First-principles data

MgZnS2 (Pna21) was studied in r2SCAN+rVV10, without spin-orbit coupling, averaged at 300 K, over all directions, where its average hole effective mass equals 1.60 m_e.